HSE06+SOC predicts that electrons in LiBa2Si3 [Fddd] has a Seebeck coefficient at 900 K (doping 1e+19 per cm³) of -73 μV/K, a Seebeck coefficient at 900 K (doping 1e+20 per cm³) of -211 μV/K and a Seebeck coefficient at 900 K (doping 1e+21 per cm³) of -154 μV/K.
r2SCAN+SOC predicts that free carriers (electrons) in Sr2AlSiP [P21/m, no. 11] (remark: The undoped crystal's own electrons and holes change the coefficient by 10 μV/K or more up to 10¹⁹ per cm³ at 600 K and up to 10²⁰ at 900 K, and the second set's often at heavier doping and lower temperature too. Those values, of which some even have their sign reversed, hang on the gap, and on giving electrons and holes the same relaxation time. r2SCAN usually makes a gap too narrow. HSE06 gives these bands a gap of 0.73 eV) has a Seebeck coefficient at 900 K (doping 1e+18 per cm³) of 37 μV/K, a Seebeck coefficient at 900 K (doping 1e+19 per cm³) of -135 μV/K, a Seebeck coefficient at 900 K (doping 1e+20 per cm³) of -277 μV/K and a Seebeck coefficient at 900 K (doping 1e+21 per cm³) of -107 μV/K.
HSE06+SOC predicts that holes in K2HgO2 [I4/mmm, no. 139] has a Seebeck coefficient at 900 K (doping 1e+18 per cm³) of 839 μV/K, a Seebeck coefficient at 900 K (doping 1e+19 per cm³) of 640 μV/K, a Seebeck coefficient at 900 K (doping 1e+20 per cm³) of 442 μV/K and a Seebeck coefficient at 900 K (doping 1e+21 per cm³) of 248 μV/K.
HSE06+SOC gives free carriers (electrons) in Ba3W2O9 [R-3m, no. 166] a Seebeck coefficient at 900 K (doping 1e+18 per cm³) of -684 μV/K, a Seebeck coefficient at 900 K (doping 1e+19 per cm³) of -487 μV/K, a Seebeck coefficient at 900 K (doping 1e+20 per cm³) of -294 μV/K and a Seebeck coefficient at 900 K (doping 1e+21 per cm³) of -138 μV/K.
r2SCAN+SOC predicts that holes in SrPt4P6 [C2/c, no. 15] (remark: The undoped crystal's own electrons and holes change the coefficient by 10 μV/K or more up to 10¹⁸ per cm³ at 600 K and up to 10¹⁹ at 900 K, and the second set's often at heavier doping and lower temperature too. Those values, of which some even have their sign reversed, hang on the gap, and on giving electrons and holes the same relaxation time. r2SCAN usually makes a gap too narrow. HSE06 gives these bands a gap of 0.84 eV) has a Seebeck coefficient at 900 K (doping 1e+18 per cm³) of -55 μV/K, a Seebeck coefficient at 900 K (doping 1e+19 per cm³) of 302 μV/K, a Seebeck coefficient at 900 K (doping 1e+20 per cm³) of 305 μV/K and a Seebeck coefficient at 900 K (doping 1e+21 per cm³) of 127 μV/K.
HSE06+SOC gives holes in Al(OH)2Br·2H2O [C2/c, no. 15] (remark: The holes are so heavy that they may hop rather than move in bands, which the calculation assumes) a Seebeck coefficient at 900 K (doping 1e+18 per cm³) of 862 μV/K, a Seebeck coefficient at 900 K (doping 1e+19 per cm³) of 663 μV/K, a Seebeck coefficient at 900 K (doping 1e+20 per cm³) of 465 μV/K and a Seebeck coefficient at 900 K (doping 1e+21 per cm³) of 267 μV/K.
HSE06+SOC gives holes in chalcopyrite CuAlS2 [I-42d] a Seebeck coefficient at 900 K (doping 1e+18 per cm³) of 789 μV/K, a Seebeck coefficient at 900 K (doping 1e+19 per cm³) of 590 μV/K, a Seebeck coefficient at 900 K (doping 1e+20 per cm³) of 395 μV/K and a Seebeck coefficient at 900 K (doping 1e+21 per cm³) of 215 μV/K.
HSE06+SOC gives free carriers (electrons) in YAlGeO5 [Pbam, no. 55] a Seebeck coefficient at 900 K (doping 1e+18 per cm³) of -545 μV/K, a Seebeck coefficient at 900 K (doping 1e+19 per cm³) of -348 μV/K and a Seebeck coefficient at 900 K (doping 1e+20 per cm³) of -166 μV/K.
HSE06+SOC gives free carriers (electrons) in vanadia [Pnma, no. 62] a Seebeck coefficient at 900 K (doping 1e+18 per cm³) of -803 μV/K, a Seebeck coefficient at 900 K (doping 1e+19 per cm³) of -605 μV/K, a Seebeck coefficient at 900 K (doping 1e+20 per cm³) of -406 μV/K and a Seebeck coefficient at 900 K (doping 1e+21 per cm³) of -208 μV/K.
HSE06+SOC predicts that free carriers (electrons) in cubic vacancy-ordered double perovskite rubidium hexaiodostannate(IV) has a Seebeck coefficient at 900 K (doping 1e+18 per cm³) of -252 μV/K, a Seebeck coefficient at 900 K (doping 1e+19 per cm³) of -265 μV/K and a Seebeck coefficient at 900 K (doping 1e+20 per cm³) of -114 μV/K.
HSE06+SOC predicts that free carriers (electrons) in Sr2Sn3O8 [C2/m, no. 12] has a Seebeck coefficient at 900 K (doping 1e+18 per cm³) of -509 μV/K, a Seebeck coefficient at 900 K (doping 1e+19 per cm³) of -313 μV/K and a Seebeck coefficient at 900 K (doping 1e+20 per cm³) of -136 μV/K.
r2SCAN+SOC predicts that free carriers (electrons) in C14H16N2O8Zn [P-1, no. 2] has a Seebeck coefficient at 900 K (doping 1e+18 per cm³) of -706 μV/K, a Seebeck coefficient at 900 K (doping 1e+19 per cm³) of -508 μV/K, a Seebeck coefficient at 900 K (doping 1e+20 per cm³) of -309 μV/K and a Seebeck coefficient at 900 K (doping 1e+21 per cm³) of -105 μV/K.